Simulation summary

zirconium titanium hafnium oxide ZrTi2HfO8 (Cmmm, #65) by PET-OMAD-S (machine-learned potential) => volume of the unit cell (24 atoms) 274.0 Å³
Lu2ScTl3 (P4/mmm) by r2SCAN meta-GGA => volume of the unit cell (Z = 1) 146.8 Å³
Al2Te2S (Cc) by r2SCAN+rVV10 => volume of the unit cell (20 atoms) 590.4 Å³
BaSrZrPbO6 (Pmmm, #47) by MACE-MPA-0 (machine-learned potential) => volume of the unit cell 155.8 Å³, number of formula units Z 1
calcium strontium zinc nitride CaSrZnN2 (I4mm, #107) by MS0 => volume of the unit cell 177.1 Å³, number of formula units Z 2, volume per atom 17.71 Å³
RbIF4 (I4/mcm) by r2SCAN+rVV10 => volume of the unit cell (24 atoms) 488.9 Å³
iron titanium oxide Fe9Ti7O24 (P1, #1) by r2SCAN+U => volume of the unit cell (40 atoms) 421.6 Å³
Cd3Hg2Se3S2 (Cm, #8) by PET-MAD-S 1.6 (machine-learned potential) => volume of the unit cell 554.8 Å³, number of formula units Z 2